r2SCAN+rVV10 with HSE06 band edges run on rock-salt CaSe (Fm-3m), F on Se's site finished: PL FWHM (300 K, hole capture, initial charge 0) = 0.49 eV
DFT (r2SCAN) run on Ru2Sn7Sr3 (Cmmm, #65) (remark: metallic, and in good metals electrons carry most of the heat) finished: K/μ = 2.86, longitudinal acoustic velocity = 3.66 km/s, shear wave velocity = 1.79 km/s, mean sound velocity vm = 2.01 km/s, θD = 200 K, lower limit of lattice thermal conductivity = 0.45 W/(m·K)